Simulation summary

When hexagonal intermetallic YNi₂Al₃ (No. 191) is calculated with DFT (r2SCAN), the frequency-pressure slope of the highest phonon mode is 5.3 cm-1/GPa, the Grueneisen coefficient of the highest-lying vibrational mode is 1.78, the minimum mode Grüneisen parameter for frequencies at or above 50 cm-1 is 0.6 and the K is 123 GPa.
When orthorhombic yttrium orthoferrite is calculated with r2SCAN+U, the frequency-pressure slope of the highest phonon mode is 5.0 cm-1/GPa, the Grueneisen coefficient of the highest-lying vibrational mode is 1.49, the minimum mode Grüneisen parameter for frequencies at or above 50 cm-1 is 0.74 and the K is 193 GPa.
When cubic intermetallic Co₂FeGa (No. 225) is calculated with DFT (r2SCAN), the frequency-pressure slope of the highest phonon mode is 2.5 cm-1/GPa, the Grueneisen coefficient of the highest-lying vibrational mode is 1.92, the minimum mode Grüneisen parameter for frequencies at or above 50 cm-1 is 1.92 and the K is 201 GPa.
We ran DFT (r2SCAN) on trigonal Rb₂GeF₆ (rubidium hexafluorogermanate) (No. 164) and found that its frequency-pressure slope of the highest phonon mode is 5.5 cm-1/GPa, its Grueneisen coefficient of the highest-lying vibrational mode is 0.27, its minimum mode Grüneisen parameter for frequencies at or above 50 cm-1 is -0.12 and its K is 30 GPa.